Task: estimate the r²SCAN result for Pd3PtAl4 (R3, no. 146).
Answer: CIELAB lightness 74, color coordinate a* 10, colour coordinate b* 0.00 and chroma (C*ab) 10

Task: estimate the r²SCAN result for Ni2Ge (P63/mmc, no. 194).
Answer: magnetic moment per atom 0.00 μ_B/atom